Computed values

C₂₁H₁₄F₂O₂ (#2) by HSE06 → calculated band gap 3.1 eV
Cl₈Cs₆Hg (#148) by HSE06 → calculated band gap 4.4 eV